According to HSE06+SOC, p-type transport in Zn2SiTe4 (space group I-42m) has a largest ratio of power factor to scattering time at 300 K of 8.4 ×10¹⁰ W/(m K² s), a largest ratio of power factor to scattering time at 600 K of 25 ×10¹⁰ W/(m K² s) and a largest ratio of power factor to scattering time at 900 K of 42 ×10¹⁰ W/(m K² s).
At the HSE06+SOC level, electrons in MgCd3Te4 (space group Amm2) shows a largest ratio of power factor to scattering time at 300 K of 1.4 ×10¹⁰ W/(m K² s), a largest ratio of power factor to scattering time at 600 K of 3.8 ×10¹⁰ W/(m K² s) and a largest ratio of power factor to scattering time at 900 K of 6.7 ×10¹⁰ W/(m K² s).
At the HSE06+SOC level, holes in BaHfF6 (space group Cmme) shows a largest ratio of power factor to scattering time at 300 K of 12 ×10¹⁰ W/(m K² s), a largest ratio of power factor to scattering time at 600 K of 20 ×10¹⁰ W/(m K² s) and a largest ratio of power factor to scattering time at 900 K of 21 ×10¹⁰ W/(m K² s).
At the HSE06+SOC level, electrons in InAlS3 (space group Cmc21) shows a largest ratio of power factor to scattering time at 300 K of 7.7 ×10¹⁰ W/(m K² s), a largest ratio of power factor to scattering time at 600 K of 23 ×10¹⁰ W/(m K² s) and a largest ratio of power factor to scattering time at 900 K of 36 ×10¹⁰ W/(m K² s).
According to HSE06+SOC, p-type transport in Y2TeS2 (space group Immm) has a largest ratio of power factor to scattering time at 300 K of 17 ×10¹⁰ W/(m K² s), a largest ratio of power factor to scattering time at 600 K of 34 ×10¹⁰ W/(m K² s) and a largest ratio of power factor to scattering time at 900 K of 40 ×10¹⁰ W/(m K² s).
According to r²SCAN+SOC, electrons in the conduction band of Ag2CdSnSe3S (space group Cm) (remark: The undoped crystal's own electrons and holes change the coefficient by 10 μV/K or more up to 10¹⁸ per cm³ at 600 K and up to 10¹⁹ at 900 K, and the second set's often at heavier doping and lower temperature too. Those values hang on the gap, and on giving electrons and holes the same relaxation time. r2SCAN usually makes a gap too narrow. HSE06 gives these bands a gap of 0.81 eV) has a largest ratio of power factor to scattering time at 300 K of 0.95 ×10¹⁰ W/(m K² s), a largest ratio of power factor to scattering time at 600 K of 2.7 ×10¹⁰ W/(m K² s) and a largest ratio of power factor to scattering time at 900 K of 5.5 ×10¹⁰ W/(m K² s).
According to r²SCAN+SOC, electrons in CsSb2F7 (space group C2/c) has a largest ratio of power factor to scattering time at 300 K of 5.5 ×10¹⁰ W/(m K² s), a largest ratio of power factor to scattering time at 600 K of 11 ×10¹⁰ W/(m K² s) and a largest ratio of power factor to scattering time at 900 K of 15 ×10¹⁰ W/(m K² s).
At the HSE06+SOC level, electrons in the conduction band of LiAuF4 (space group C2/c) shows a largest ratio of power factor to scattering time at 300 K of 25 ×10¹⁰ W/(m K² s), a largest ratio of power factor to scattering time at 600 K of 33 ×10¹⁰ W/(m K² s) and a largest ratio of power factor to scattering time at 900 K of 32 ×10¹⁰ W/(m K² s).
At the HSE06+SOC level, p-type transport in stannite Ag2CdGeSe4 shows a largest ratio of power factor to scattering time at 300 K of 14 ×10¹⁰ W/(m K² s), a largest ratio of power factor to scattering time at 600 K of 40 ×10¹⁰ W/(m K² s) and a largest ratio of power factor to scattering time at 900 K of 60 ×10¹⁰ W/(m K² s).
According to r²SCAN+SOC, electrons in the conduction band of Mg3TiO2(BO3)2 (space group Pmc2_1) (remark: The electrons are so heavy that they may hop rather than move in bands, which the calculation assumes) has a largest ratio of power factor to scattering time at 300 K of 6.2 ×10¹⁰ W/(m K² s), a largest ratio of power factor to scattering time at 600 K of 6.1 ×10¹⁰ W/(m K² s) and a largest ratio of power factor to scattering time at 900 K of 5.5 ×10¹⁰ W/(m K² s).
According to r²SCAN+SOC, p-type transport in chalcopyrite LiInSe2 (space group I-42d) has a largest ratio of power factor to scattering time at 300 K of 8.7 ×10¹⁰ W/(m K² s), a largest ratio of power factor to scattering time at 600 K of 26 ×10¹⁰ W/(m K² s) and a largest ratio of power factor to scattering time at 900 K of 44 ×10¹⁰ W/(m K² s).
At the HSE06+SOC level, p-type transport in Li5SbO5 (space group C2/m) shows a largest ratio of power factor to scattering time at 300 K of 31 ×10¹⁰ W/(m K² s), a largest ratio of power factor to scattering time at 600 K of 58 ×10¹⁰ W/(m K² s) and a largest ratio of power factor to scattering time at 900 K of 69 ×10¹⁰ W/(m K² s).
At the r²SCAN+SOC level, p-type transport in beta-LiErO2 shows a largest ratio of power factor to scattering time at 300 K of 52 ×10¹⁰ W/(m K² s), a largest ratio of power factor to scattering time at 600 K of 67 ×10¹⁰ W/(m K² s) and a largest ratio of power factor to scattering time at 900 K of 67 ×10¹⁰ W/(m K² s).
At the HSE06+SOC level, electrons in the conduction band of Sc2S3 (space group C2/c) shows a (PF/τ)_max (300 K, abs(S) ≥ 100 μV/K) of 12 ×10¹⁰ W/(m K² s).
At the r²SCAN+SOC level, p-type transport in K3Ag3As2 (space group R-3m) shows a largest ratio of power factor to scattering time at 300 K of 9.3 ×10¹⁰ W/(m K² s), a largest ratio of power factor to scattering time at 600 K of 28 ×10¹⁰ W/(m K² s) and a largest ratio of power factor to scattering time at 900 K of 42 ×10¹⁰ W/(m K² s).
At the HSE06+SOC level, electrons in the conduction band of AgCd2GaTe4 (space group I-42m) shows a (PF/τ)_max (900 K, abs(S) ≥ 100 μV/K) of 6.4 ×10¹⁰ W/(m K² s).
According to HSE06+SOC, electrons in the conduction band of stannite Cu2ZnSnSe4 has a (PF/τ)_max (300 K, abs(S) ≥ 100 μV/K) of 1.1 ×10¹⁰ W/(m K² s), a (PF/τ)_max (600 K, abs(S) ≥ 100 μV/K) of 5.4 ×10¹⁰ W/(m K² s) and a (PF/τ)_max (900 K, abs(S) ≥ 100 μV/K) of 21 ×10¹⁰ W/(m K² s).
At the r²SCAN+SOC level, electrons in the conduction band of CdZnTe2 (space group P3m1) shows a (PF/τ)_max (900 K, abs(S) ≥ 100 μV/K) of 6.5 ×10¹⁰ W/(m K² s).
According to r²SCAN+SOC, electrons in Y2ZnS4 (space group Pnma) has a largest ratio of power factor to scattering time at 300 K of 13 ×10¹⁰ W/(m K² s) and a largest ratio of power factor to scattering time at 600 K of 25 ×10¹⁰ W/(m K² s).
According to HSE06+SOC, holes in Sr3W2O9 (space group C2/c) has a largest ratio of power factor to scattering time at 300 K of 13 ×10¹⁰ W/(m K² s), a largest ratio of power factor to scattering time at 600 K of 19 ×10¹⁰ W/(m K² s) and a largest ratio of power factor to scattering time at 900 K of 22 ×10¹⁰ W/(m K² s).
At the HSE06+SOC level, holes in BaZr(PO4)2 (space group P-3m1) (remark: The holes are so heavy that they may hop rather than move in bands, which the calculation assumes) shows a largest ratio of power factor to scattering time at 300 K of 18 ×10¹⁰ W/(m K² s), a largest ratio of power factor to scattering time at 600 K of 22 ×10¹⁰ W/(m K² s) and a largest ratio of power factor to scattering time at 900 K of 25 ×10¹⁰ W/(m K² s).
According to r²SCAN+SOC, holes in Ca4Sb2S (space group I-42d) has a largest ratio of power factor to scattering time at 300 K of 3.4 ×10¹⁰ W/(m K² s), a largest ratio of power factor to scattering time at 600 K of 11 ×10¹⁰ W/(m K² s) and a largest ratio of power factor to scattering time at 900 K of 17 ×10¹⁰ W/(m K² s).
According to r²SCAN+SOC, electrons in the conduction band of Ca(OH)2 (space group C2/c) has a largest ratio of power factor to scattering time at 300 K of 2.9 ×10¹⁰ W/(m K² s), a largest ratio of power factor to scattering time at 600 K of 8.0 ×10¹⁰ W/(m K² s) and a largest ratio of power factor to scattering time at 900 K of 14 ×10¹⁰ W/(m K² s).
At the HSE06+SOC level, p-type transport in CuAu-ordered InGaP2 (space group P-4m2) shows a (PF/τ)_max (300 K, abs(S) ≥ 100 μV/K) of 9.5 ×10¹⁰ W/(m K² s) and a (PF/τ)_max (600 K, abs(S) ≥ 100 μV/K) of 36 ×10¹⁰ W/(m K² s).
According to HSE06+SOC, holes in MoO2Cl2·H2O (space group Pmn21) has a largest ratio of power factor to scattering time at 300 K of 25 ×10¹⁰ W/(m K² s), a largest ratio of power factor to scattering time at 600 K of 30 ×10¹⁰ W/(m K² s) and a largest ratio of power factor to scattering time at 900 K of 29 ×10¹⁰ W/(m K² s).
According to HSE06+SOC, electrons in the conduction band of MgZnTe2 (space group Cm) has a largest ratio of power factor to scattering time at 300 K of 4.2 ×10¹⁰ W/(m K² s), a largest ratio of power factor to scattering time at 600 K of 19 ×10¹⁰ W/(m K² s) and a largest ratio of power factor to scattering time at 900 K of 41 ×10¹⁰ W/(m K² s).
According to HSE06+SOC, p-type transport in AgIr(SO4)2 (space group C2/m) has a largest ratio of power factor to scattering time at 300 K of 14 ×10¹⁰ W/(m K² s), a largest ratio of power factor to scattering time at 600 K of 17 ×10¹⁰ W/(m K² s) and a largest ratio of power factor to scattering time at 900 K of 16 ×10¹⁰ W/(m K² s).
At the HSE06+SOC level, electrons in BiAsSe3 (space group P21/m) shows a (PF/τ)_max (300 K, abs(S) ≥ 100 μV/K) of 5.6 ×10¹⁰ W/(m K² s).
According to r²SCAN+SOC, p-type transport in LaAgSnTe3 (space group P2_1/m) (remark: The undoped crystal's own electrons and holes change the coefficient by 10 μV/K or more up to 10¹⁸ per cm³ at 900 K, and the second set's often at heavier doping and lower temperature too. Those values hang on the gap, and on giving electrons and holes the same relaxation time. r2SCAN usually makes a gap too narrow. HSE06 gives these bands a gap of 1.11 eV) has a largest ratio of power factor to scattering time at 300 K of 3.4 ×10¹⁰ W/(m K² s), a largest ratio of power factor to scattering time at 600 K of 8.3 ×10¹⁰ W/(m K² s) and a largest ratio of power factor to scattering time at 900 K of 14 ×10¹⁰ W/(m K² s).
At the r²SCAN+SOC level, electrons in the conduction band of AuNb(PO4)2 (space group C2/m) shows a largest ratio of power factor to scattering time at 300 K of 8.6 ×10¹⁰ W/(m K² s), a largest ratio of power factor to scattering time at 600 K of 27 ×10¹⁰ W/(m K² s) and a largest ratio of power factor to scattering time at 900 K of 39 ×10¹⁰ W/(m K² s).
According to r²SCAN+SOC, p-type transport in Sr3Te4O11 (space group P-1) (remark: The holes are so heavy that they may hop rather than move in bands, which the calculation assumes) has a largest ratio of power factor to scattering time at 300 K of 7.4 ×10¹⁰ W/(m K² s), a largest ratio of power factor to scattering time at 600 K of 7.3 ×10¹⁰ W/(m K² s) and a largest ratio of power factor to scattering time at 900 K of 6.0 ×10¹⁰ W/(m K² s).
At the r²SCAN+SOC level, electrons in the conduction band of ScGaAl2O6 (space group C2/c) shows a (PF/τ)_max (300 K, abs(S) ≥ 100 μV/K) of 2.9 ×10¹⁰ W/(m K² s).